BaTiP₂ (space group R-3m) / LDA / cell volume per atom 21.3 Å^3/atom
CsYIn2I6 (space group R3) / PBEsol / C33 12.48 GPa / C44 4.54 GPa / maximum phonon frequency at Γ (simulation cell) 154.8 cm-1 / Hill-averaged Poisson ratio 0.428
Sc4Si7 (space group P-6m2) / r2SCAN / ⟨ε2^inter⟩ (λ = 800–2500 nm) 50.4 / mean absorption cross section per unit volume of a small sphere in water at wavelengths from 700 to 1350 nm 4.1 μm² per μm³ / mean absorption cross section per unit volume of a small sphere in water at wavelengths from 400 to 700 nm 13.1 μm² per μm³
orthorhombic indium vanadate, point defect Vac_In / r²SCAN with HSE06 band edges / no-phonon line energy for electron trapping by the defect in charge state -2 2.72 eV / reorganisation energy λ for electron capture by a centre of charge -2 1.26 eV / mean phonon energy of the q → q − 1 electron-capture transition with q = -2 79 meV / lower bound on the HR factor for electron capture at charge -2 15.9 / classical electron capture barrier for charge state -2 0.42 eV / emission peak energy for radiative electron capture in charge state -2 1.46 eV
Rb₄Th₂(P₂Se₆)₃ (space group P-1), point defect V_Th, 2i site at (0.19, 0.78, 0.28) / r²SCAN+rVV10 with HSE06 band edges (remark: further charges may be stable) / no-phonon line energy for electron trapping by the defect in charge state -1 1.22 eV / reorganisation energy λ for electron capture by a centre of charge -1 0.45 eV / mean phonon energy of the q → q − 1 electron-capture transition with q = -1 23 meV / lower bound on the HR factor for electron capture at charge -1 19.3 / classical electron capture barrier for charge state -1 0.33 eV / emission peak energy for radiative electron capture in charge state -1 0.77 eV
BaNiSe₃ (space group P6₃/mmc) / PET-OMAD-S (machine-learned potential) / softest optical mode frequency at q = 0 (negative if unstable) 36.06 cm-1
C₁₆H₁₅N (space group P2₁) / r²SCAN + SOC / valence-band spin-splitting energy 0.00 meV / spin splitting ΔCB 0.00 meV
Ti₅Nb₅Sb₆ (space group Amm2) / r2SCAN / Ti 3d projected DOS at the Fermi level (states/eV per Ti atom) 0.77 / Nb 4d projected DOS at the Fermi level (states/eV per Nb atom) 0.82 / Sb 5s projected DOS at the Fermi level (states/eV per Sb atom) 0.011 / Sb 5p projected DOS at the Fermi level (states/eV per Sb atom) 0.078
Rb2TeO2F4 (space group C2/m) / PBEsol / bulk modulus B0 23 GPa
CoIn₆ (space group P4/mmm), point defect Zn_In (site 1 of 3), 1 out of 24 / r2SCAN / unit cell dimension a 4.457 Å / lattice constant c 8.006 Å / avg. dopant–NN distance (12 neighbors) 3.219 Å / change in cell volume per atom -1.647 %
Sr₃Al₂SnO₉ (space group P-3m1) / vdW-DF / computed band gap 0.00 eV
CdAl4As4S (space group R3m), electrons / r²SCAN + SOC / thermopower S with 1e+18 carriers/cm³ at 900 K -624 uV/K / thermopower S with 1e+19 carriers/cm³ at 900 K -426 uV/K / thermopower S with 1e+20 carriers/cm³ at 900 K -234 uV/K / thermopower S with 1e+21 carriers/cm³ at 900 K -81 uV/K